Simulation summary

At the r2SCAN level, Zn₂HfSc (P4/mmm, no. 123) shows a shear modulus of 47.2 GPa, a Young's modulus of 123 GPa, a Poisson ratio of 0.30, a density of 8.17 g/cm³, a hydrostatic bulk modulus of 100 GPa and a universal anisotropy index of 2.7.
According to r2SCAN+rVV10, C11H8IN3O (P-1) has a shear modulus of 5.0 GPa, a Young's modulus of 13.3 GPa, a Poisson ratio of 0.34, a density of 2.10 g/cm³, a hydrostatic bulk modulus of 12.7 GPa and a universal anisotropy index of 8.8.
At the r2SCAN level, Al₃PtLa₃Ge₂ (P6̄2m, no. 189) shows a shear modulus of 21.4 GPa, a Young's modulus of 58.7 GPa, a Poisson ratio of 0.37, a density of 6.80 g/cm³, a hydrostatic bulk modulus of 74.6 GPa and a universal anisotropy index of 44.
According to r2SCAN, Zr3NiPt2Al3 (P-62m) has a shear modulus of 79.3 GPa, a Young's modulus of 204 GPa, a Poisson ratio of 0.29, a density of 8.65 g/cm³, a hydrostatic bulk modulus of 161 GPa and a universal anisotropy index of 0.45.
At the r2SCAN level, InZn₃Sc₂ (Fmmm, no. 69) shows a shear modulus of 55.2 GPa, a Young's modulus of 135 GPa, a Poisson ratio of 0.22, a density of 6.00 g/cm³, a hydrostatic bulk modulus of 80.4 GPa and a universal anisotropy index of 0.24.
At the r2SCAN level, Sr2SnF8 (C2/m) shows a shear modulus of 20.2 GPa, a Young's modulus of 54.4 GPa, a Poisson ratio of 0.35, a density of 4.27 g/cm³, a hydrostatic bulk modulus of 59.8 GPa and a universal anisotropy index of 11.
According to r2SCAN+rVV10, hexagonal InYO₃ (P6₃cm, no. 185) has a shear modulus of 64 GPa and a Young's modulus of 170 GPa.
According to r2SCAN, HfCu₃Se₄ (P4̄3m, no. 215) has a shear modulus of 17 GPa and a Young's modulus of 44 GPa.
At the r2SCAN level, YSeO₃F (P2₁/c, no. 14) shows a shear modulus of 45.4 GPa, a Young's modulus of 112 GPa, a Poisson ratio of 0.23, a density of 4.82 g/cm³, a hydrostatic bulk modulus of 66.3 GPa and a universal anisotropy index of 0.68.
At the r2SCAN level, Al₂Mo₃Ge₄ (C2, no. 5) shows a shear modulus of 127 GPa, a Young's modulus of 308 GPa, a Poisson ratio of 0.21, a density of 7.81 g/cm³, a hydrostatic bulk modulus of 177 GPa and a universal anisotropy index of 0.05.
According to r2SCAN+U, TiInF₄ (C2/c, no. 15) has a shear modulus of 20.3 GPa, a Young's modulus of 50.3 GPa, a Poisson ratio of 0.24, a density of 4.33 g/cm³, a hydrostatic bulk modulus of 31.7 GPa and a universal anisotropy index of 1.8.
At the r2SCAN level, Zr₁₂PtC₈Bi₈ (R3̄m, no. 166) shows a shear modulus of 42 GPa and a Young's modulus of 110 GPa.
At the r2SCAN level, GaNaO₂ (R3̄m, no. 166) shows a shear modulus of 84.5 GPa, a Young's modulus of 210 GPa, a Poisson ratio of 0.24, a density of 5.08 g/cm³, a hydrostatic bulk modulus of 134 GPa and a universal anisotropy index of 0.27. In the lab, GaNaO2 (β-NaFeO2 type, Pna21) shows a density of 3.91 g/cm³.
At the r2SCAN level, Ga₂Ir₂CoMn₂V (P4̄m2, no. 115) shows a shear modulus of 85.6 GPa, a Young's modulus of 222 GPa, a Poisson ratio of 0.30, a density of 11.5 g/cm³, a hydrostatic bulk modulus of 183 GPa and a universal anisotropy index of 1.5.
According to r2SCAN, CoMnAs (Pnma, no. 62) has a shear modulus of 66 GPa and a Young's modulus of 160 GPa.
At the PBEsol level, Mg3Ag8Be (Amm2) shows a shear modulus of 21 GPa and a Young's modulus of 58 GPa.